Computed values

trigonal W₂ZrTe₆ (No. 162) was studied in DFT (LDA), where its mean density of states in a window of roughly ±0.4 eV centred on E_F equals 0.555 states/eV per atom and its Γ-point frequency of the computational cell's topmost phonon branch equals 251.2 cm-1.

tetragonal Fe₃Sc₂Si₅ (1 0 1) (No. 128) (ScSi termination above Si) was studied in DFT (r2SCAN), where its isotropic surface stress f (tensile positive) equals 0.7 N/m.

monoclinic SbTeSe (1 0 0) (No. 12) (18.8 Å thick layer) was studied in DFT (r2SCAN), where its vacuum work function equals 5.4 eV.

The Oᵢ defect in monoclinic titanium pyroarsenate (No. 15) was studied in hybrid DFT (HSE06), where its (+2/+1) CTL above the VBM equals 1.16 eV, its (+2/+1) CTL below the CBM equals 3.42 eV, its (+1/0) CTL above the VBM equals 2.24 eV, its (+1/0) CTL below the CBM equals 2.34 eV, its (0/-2) CTL above the VBM equals 2.73 eV and its (0/-2) CTL below the CBM equals 1.85 eV.

Within DFT (r2SCAN), cubic AlAg₂LiF₆ (No. 225) is found to have an E_hull of 0.0 meV atom⁻¹, an atomisation energy per atom of 4.30 eV atom⁻¹ and a density of 5.45 g/cm³.

Within DFT (r2SCAN), YZrCu2 (P4/mmm) is found to have a free-carrier plasma frequency of 3.61 eV, a square root of the mean-square Fermi velocity of 3.68 ×10⁵ m/s, a ρλ of 15.6 ×10⁻¹⁶ Ω m², an ω_p,min of 2.74 eV, a highest plasma frequency ω_p in any direction of 3.98 eV and a ρλ product along the best axis of 13.0 ×10⁻¹⁶ Ω m².

Within DFT (r2SCAN), tetragonal Ga₆PtK (No. 129) is found to have a B_0 of 66 GPa.

Within DFT (r2SCAN), tetragonal In₂AgSc₃ (No. 123) is found to have a formation enthalpy of -0.5 eV atom⁻¹.

tetragonal SnGa₄Sb₂Se (No. 121) was studied in vdW-DF-cx, where its calculated electronic band gap equals 0.0 eV.

The V_N⁰ defect (site 2 of 3) in monoclinic Ti₇CN₆ (No. 12) (simulation box of 42 atoms) was studied in hybrid DFT (HSE06), where its mean density of states in a window of roughly ±0.4 eV centred on E_F equals 0.313 states/eV per atom.

Within r²SCAN+rVV10, an α2-Ti₃Al(101̄0)/tetragonal LaCuOSe(100) junction (remark: this method failed a lab check: work of separation) is found to have a work of interfacial separation of 2.23 J/m2.

Within DFT (r2SCAN), tetragonal AlMg₂Y₃ (No. 123) is found to have a room-temperature resistivity of 57 μΩ cm.

cubic Be₄Se₃O (No. 215) was studied in AM05, where its electron effective mass m* equals 0.38 m0.

rhombohedral Ta₃CrCa₃N₈ (No. 166) was studied in DFT (r2SCAN), where its Cr-projected spin moment magnitude from a calculation with spin-orbit coupling equals 2.37 μ_B.

orthorhombic InCmS₃ (No. 26) was studied in hybrid DFT (HSE06), where its calculated E_g (direct) equals 2.34 eV and its calculated E_g^SOC equals 2.30 eV.

hexagonal CuY₃GeS₇ (No. 173) was studied in DFT (r2SCAN), where its average vibrational frequency of the yttrium atoms equals 134 cm-1, its average vibrational frequency of the copper atoms equals 146 cm-1, its average vibrational frequency of the germanium atoms equals 216 cm-1 and its average vibrational frequency of the sulfur atoms equals 251 cm-1.

The Biᵢ defect in rhombohedral ScBi₃O₆ (No. 148) was studied in r²SCAN with HSE06 band edges (remark: further charges may be stable), where its zero-phonon transition energy for hole capture by the q = -1 defect equals 1.88 eV, its lattice relaxation energy for hole capture by the -1 charge state equals 0.89 eV, its avg. phonon energy (h⁺ capture at q = -1) equals 24 meV, its classical barrier for nonradiative hole capture in charge state -1 equals 0.27 eV, its luminescence peak if a centre of charge -1 captures a hole radiatively equals 0.99 eV and its full width at half maximum of the emission band at 300 K for hole capture at charge -1 equals 0.52 eV.

Within hybrid DFT (HSE06), Zn3STe2 (P3m1) (+1% uniaxial strain along [1-100]) is found to have an electron effective mass m* of 0.18 m0.

monoclinic Y₆P₃Te₂S (No. 12) was studied in PET-OMAD-S (machine-learned potential), where its B_0 equals 77 GPa.

The Oᵢ defect in ordered Hf₀.₅Zr₀.₅O₂ (No. 7) (chemically ordered alloy) was studied in hybrid DFT (HSE06) (remark: the host may rearrange around O_i(+2)), where its (+2/0) CTL above the VBM equals 0.94 eV and its (+2/0) CTL below the CBM equals 4.64 eV.

Within DFT (r2SCAN), tetragonal Zn₈Ni₄Ca (No. 139) is found to have a partial DOS of Ca 3d states at E_F per eV and Ca atom of 0.49, a partial DOS of Ni 3d states at E_F per eV and Ni atom of 0.51 and a partial DOS of Zn 3d states at E_F per eV and Zn atom of 0.010.

tetragonal In₄HfMg₃ (No. 139) was studied in DFT (r2SCAN), where its hafnium electric field gradient (V_zz) equals -2.87 ×10²¹ V/m², its hafnium electric field gradient (EFG) asymmetry parameter equals 0.00, its magnitude of the Hf quadrupole coupling constant equals 234 MHz, its max. NQR freq. (Hf) equals 50.2 MHz, its indium electric field gradient (V_zz) equals 8.82 ×10²¹ V/m² and its indium electric field gradient (EFG) asymmetry parameter equals 0.90.

Within PBEsol+DMFT, V3Ga2N (P4132) is found to have a maximum long-time d-shell magnetic moment in the paramagnetic phase of 0.229 μ_B and a highest instantaneous on-site magnetic moment of the d electrons of 1.843 μ_B.

Within r²SCAN shifted to the HSE06 gap, cubic GaAgK₂F₆ (No. 225) is found to have a direct absorption onset at α = 10 μm⁻¹ of 7.65 eV, an α_direct at λ = 589 nm of 0.00 per μm and a theoretical maximum power conversion efficiency of a 0.5 μm thick solar cell from direct absorption of 0.0 %.